GdBi<sub>3</sub>Fe<sub>4</sub>O<sub>12</sub> (Pm), (001)-oriented surface / r²SCAN+U / γ<sub>surf</sub>: 0.91 J m-2
Ti5RhSb2 (I4/mcm), (110) surface, ending in half a plane of Ti2Sb2 over 2 Ti / r2SCAN / γ<sub>surf</sub>: 1.27 J m-2
ScNbFeAl<sub>3</sub> (R-3m), (11-26)-oriented surface / r2SCAN / γ<sub>surf</sub>: 1.91 J m-2
CaAuAs (P6<sub>3</sub>/mmc), (10-12)-oriented surface / r²SCAN+rVV10 / γ<sub>surf</sub>: 0.90 J m-2
4H-SiC (P6<sub>3</sub>mc), (10-12)-oriented surface / r2SCAN (remark: may be polar) / γ<sub>surf</sub>: 3.65 J m-2; vs measured: SiC (hexagonal, P63mc): mean surface energy = 3 J/m²
FeIr2 (C2/m), (001) surface, 12.1 Å film / HSE06 (remark: not the ground state; doubtful: it includes the strain energy of another functional's geometry) / γ<sub>surf</sub>: 2.86 J m-2
Mg<sub>2</sub>Al<sub>2</sub>C<sub>2</sub>S (R-3m), (0001)-oriented surface / r²SCAN+rVV10 / γ<sub>surf</sub>: 1.64 J m-2
Pt<sub>17</sub>Ge<sub>9</sub> (Amm2), (120)-oriented surface / r2SCAN / γ<sub>surf</sub>: 1.29 J m-2
BeGeP<sub>2</sub> (I-42d), (111)-oriented surface / r²SCAN+rVV10 (remark: may be polar) / γ<sub>surf</sub>: 1.45 J m-2
MgGa<sub>2</sub>Te<sub>2</sub>Se<sub>2</sub> (C2), (10-1)-oriented surface / r²SCAN+rVV10 / γ<sub>surf</sub>: 0.57 J m-2
Nb<sub>3</sub>Cr<sub>3</sub>N (Fd-3m), (331)-oriented surface, nonmagnetic calculation / PBEsol / γ<sub>surf</sub>: 3.08 J m-2
Zn<sub>2</sub>Sn<sub>2</sub>SbAs<sub>3</sub> (C2), (40-1)-oriented surface / r²SCAN+rVV10 / γ<sub>surf</sub>: 0.77 J m-2
HfFe<sub>4</sub>Si<sub>2</sub> (Pnnm), (021)-oriented surface / r2SCAN / γ<sub>surf</sub>: 2.43 J m-2
Ti<sub>5</sub>N<sub>2</sub> (C2/c), (100)-oriented surface / r2SCAN / γ<sub>surf</sub>: 2.35 J m-2
Na<sub>6</sub>O(SO<sub>4</sub>)<sub>2</sub> (Fm-3m), (331)-oriented surface / r²SCAN+rVV10 / γ<sub>surf</sub>: 0.50 J m-2
HfNi4Si2 (P42/mnm), (110) surface, no spin / r2SCAN / γ<sub>surf</sub>: 2.36 J m-2
Zn<sub>3</sub>InGaO<sub>6</sub> (R3m), (11-20)-oriented surface / r2SCAN / γ<sub>surf</sub>: 1.20 J m-2
Pd<sub>5</sub>B (P2<sub>1</sub>/c), (10-2)-oriented surface / RPBE / γ<sub>surf</sub>: 1.20 J m-2
TcCuAl<sub>2</sub> (P4/mmm), (211)-oriented surface / r2SCAN / γ<sub>surf</sub>: 2.13 J m-2
Ta<sub>2</sub>W<sub>5</sub> (R-3m), (0001)-oriented surface / r2SCAN / γ<sub>surf</sub>: 3.68 J m-2
Cr<sub>3</sub>Si<sub>4</sub> (I4/mmm), (110)-oriented surface, 8.5 Å thick layer / HSE06 (remark: doubtful: it includes the strain energy of another functional's geometry) / γ<sub>surf</sub>: 2.12 J m-2
CaVO<sub>2</sub> (R-3m), (01-15)-oriented surface, terminated by half a plane of O over half a plane of V, half a plane of O and Ca / r²SCAN+U / γ<sub>surf</sub>: 1.74 J m-2
Na<sub>2</sub>Ti<sub>6</sub>O<sub>13</sub> (C2/m), (100)-oriented surface / r2SCAN / γ<sub>surf</sub>: 0.72 J m-2
MnFe<sub>6</sub>In<sub>3</sub>GaTiO<sub>18</sub> (Pnn2), (001)-oriented surface / r²SCAN+U / γ<sub>surf</sub>: 1.36 J m-2
YSbO<sub>4</sub> (C2/c), (010)-oriented surface / r2SCAN / γ<sub>surf</sub>: 0.88 J m-2
TaGe (P2<sub>1</sub>3), (100)-oriented surface / r2SCAN / γ<sub>surf</sub>: 2.01 J m-2
V<sub>2</sub>MoRu<sub>3</sub> (P4/mmm), (101)-oriented surface, 11.1 Å thick layer / MACE-MPA-0 (machine-learned potential) / γ<sub>surf</sub>: 2.52 J m-2
In<sub>3</sub>Al<sub>2</sub>PSb<sub>4</sub> (R3m), (11-20)-oriented surface, 4.4 Å thick layer / HSE06 (remark: doubtful: it includes the strain energy of another functional's geometry) / γ<sub>surf</sub>: 0.40 J m-2
SrBiTaO<sub>6</sub> (P-31c), (10-12)-oriented surface, terminated by 2 O over O / r2SCAN / γ<sub>surf</sub>: 0.76 J m-2
RaSb<sub>2</sub>O<sub>6</sub> (P-31m), (11-20)-oriented surface, 8.0 Å thick layer / rMS-RPBEl (remark: doubtful: it includes the strain energy of another functional's geometry) / γ<sub>surf</sub>: 0.89 J m-2
YCu3O4 (Pm-3n), (100) surface, ending in half a plane of YCu2 over CuO4 / r2SCAN / γ<sub>surf</sub>: 1.34 J m-2
TiAl<sub>2</sub>Ge (I4/mmm), (116)-oriented surface / r2SCAN / γ<sub>surf</sub>: 0.96 J m-2